DFT results

r2SCAN meta-GGA gives ZrCd2Sb [I-4m2] (remark: without LO-TO splitting) a highest zone-center phonon of 164 cm⁻¹. r2SCAN+rVV10 predicts that TaNb2VSe8 [R3m] has a volume of 21.9 Å³ per atom. r2SCAN meta-GGA predicts that Sm2Si2O7 (samarium pyrosilicate) [P2_1/c] (remark: 4f levels left out) has a calculated least direct gap of 5.35 eV. r2SCAN+D4 gives In2AlBP4 [Amm2] (remark: doubtful: it includes the strain energy of another functional's geometry) a formation energy of -0.23 eV per atom.